DFT results

Within DFT (PBEsol), Ca2Pd (I4/mcm) is found to have a unit-cell volume of 315.5 Å³, a number of atoms in the cell of 12 and a volume per atom of 26.29 Å³. Within r2SCAN meta-GGA, Ti4BTe2 (I4/m) is found to have a unit-cell volume (Z = 4) of 497.8 Å³. Within DFT (PBE), Sr4Sn2BiSbP4 (I4mm) is found to have a unit-cell volume of 708.9 Å³ and a number of formula units Z of 2. Within DFT-LDA, rock-salt tin(II) telluride (Fm-3m) is found to have a unit-cell volume (8 atoms) of 244.2 Å³. InGa2Al intermetallic (R-3m) was studied in PET-MAD-S 1.6 (machine-learned potential), where its unit-cell volume (hexagonal axes) equals 233.5 Å³ and its number of formula units Z equals 3. Within PET-MAD-S 1.6 (machine-learned potential), the chromium vanadium phosphide CrV3P4 (Pm) is found to have a unit-cell volume of 103.4 Å³ and a number of atoms in the cell of 8. Within r2SCAN+D3(BJ), WNbS2Te2 (P-6m2) is found to have a unit-cell volume (6 atoms) of 132.8 Å³ and a volume per atom of 22.13 Å³. Within DFT (PBEsol), the vanadium cobalt nickel silicide V2CoNiSi2 (P-4m2) is found to have a unit-cell volume (Z = 1) of 78.69 Å³. the francium bismuth telluride FrBiTe2 (R-3m) was studied in r2SCAN+rVV10, where its unit-cell volume (hexagonal axes, Z = 3) equals 495.0 Å³ and its volume per atom equals 41.25 Å³. Within DFT (PBEsol), the gadolinium copper silicide GdCuSi (P63/mmc) is found to have a unit-cell volume (6 atoms) of 110.6 Å³. Within HSE06 hybrid DFT, SrSiN2 (I-42d) is found to have a unit-cell volume of 209.3 Å³ and a number of formula units Z of 4. Within r2SCAN meta-GGA, MgCdB4H16 (Cmm2) is found to have a unit-cell volume of 393.7 Å³ and a number of formula units Z of 2. Within mBEEF, θ-aluminum oxide is found to have a unit-cell volume (Z = 4) of 186.8 Å³. Within AM05, Cu (copper) is found to have a unit-cell volume (4 atoms) of 44.85 Å³. Within MACE-MPA-0 (machine-learned potential), the iridium aluminum oxide IrAlO4 (P-421m) is found to have a unit-cell volume (12 atoms) of 121.4 Å³ and a volume per atom of 10.12 Å³. Li22Co11O20F4 (C2) was studied in r2SCAN+U, where its unit-cell volume (Z = 2) equals 1023 Å³ and its volume per atom equals 8.970 Å³.